Calculated properties

formula, symmetry, method, resistivity times mean free path along worst axis [×10⁻¹⁶ Ω m²], spin polarisation of current [%]
Co2Pd9Au, P4/mmm, r2SCAN, 12.9, 28